Simulation summary

1. P2O2F4 [#2]: r2SCAN+D4 mass per unit volume 2.43 g/cm^3, formation energy with respect to competing phases 42 meV atom⁻¹
2. LiBeGe [F-43m]: r2SCAN mass per unit volume 3.55 g/cm^3, formation energy with respect to competing phases 169 meV atom⁻¹, energy of cohesion 3.12 eV atom⁻¹, total DOS at the Fermi energy 0.32 per eV per atom
3. TlPbSF [#160]: r2SCAN+rVV10 mass per unit volume 8.17 g/cm^3, formation energy with respect to competing phases 44 meV atom⁻¹, energy of cohesion 3.61 eV atom⁻¹
4. Pb4HgS5 [Amm2]: r2SCAN+rVV10 mass per unit volume 7.56 g/cm^3, formation energy with respect to competing phases 20 meV atom⁻¹, energy of cohesion 3.42 eV atom⁻¹
5. VBr2 [P312]: r2SCAN+rVV10 mass per unit volume 4.79 g/cm^3, formation energy with respect to competing phases 58 meV atom⁻¹, energy of cohesion 3.86 eV atom⁻¹; vs experimental value: VBr2 (P-3m1): density 4.52 g/cm³ (298 K), cohesive energy 3.81 eV per atom (heats of formation)
6. SrLuO2Br [#63]: PBE mass per unit volume 5.72 g/cm^3, formation energy with respect to competing phases 165 meV atom⁻¹, energy of cohesion 5.49 eV atom⁻¹
7. KCaGeS3 [#8]: r2SCAN mass per unit volume 2.58 g/cm^3, formation energy with respect to competing phases 10 meV atom⁻¹, energy of cohesion 4.03 eV atom⁻¹
8. K3Ta3O6(BO3)2 [#189]: r2SCAN mass per unit volume 5.54 g/cm^3, formation energy with respect to competing phases -16 meV atom⁻¹, energy of cohesion 6.51 eV atom⁻¹; vs experimental value: density 5.61 g/cm³ (single crystal, measured density)
9. Mg3MnTe4 [#38]: r2SCAN+rVV10 mass per unit volume 3.88 g/cm^3, formation energy with respect to competing phases 44 meV atom⁻¹, energy of cohesion 3.23 eV atom⁻¹
10. Mn4Al4C [#139]: PBE mass per unit volume 5.14 g/cm^3, formation energy with respect to competing phases 58 meV atom⁻¹, energy of cohesion 4.29 eV atom⁻¹, total DOS at the Fermi energy 0.57 per eV per atom
11. SrCaSnO4 [#4]: r2SCAN mass per unit volume 5.15 g/cm^3, formation energy with respect to competing phases 47 meV atom⁻¹, energy of cohesion 5.29 eV atom⁻¹
12. Cs2RbIrCl6 [Fm-3m]: r2SCAN+rVV10 mass per unit volume 4.07 g/cm^3, energy of cohesion 3.53 eV atom⁻¹